DFT results

Crystal, Space group, Theory, Site magnetic moment (max.) [μB], Spontaneous magnetization [T], Absolute value of the spin polarization at EF [%], "Lowest energy among non-FM spin configurations, referenced to FM [meV per magnetic atom]"
tetragonal MnPt2, No. 141, r²SCAN, 4.06, 0.00, 0.00, -94